DFT results

We ran a dielectric-dependent hybrid + spin-orbit coupling on the Ca0.5Pb0.5SnO3/CaSnO3 heterojunction, (001) orientation, at the in-plane lattice constant of TbScO3 (remark: this method failed a lab check: barrier for electrons) and found that its conduction-band offset (second layer minus the first layer) is -0.0140 eV.
We ran HSE06 + spin-orbit coupling on GaAs0.5Sb0.5/In0.25Al0.75As on In0.0625Ga0.9375As(001) and found that its conduction-band offset (second layer minus the first layer) is 0.00949 eV, its valence-band offset (first layer minus the second layer) is 0.963 eV, its calculated Eg(first layer) is 0.861 eV and its calculated Eg(second layer) is 1.83 eV.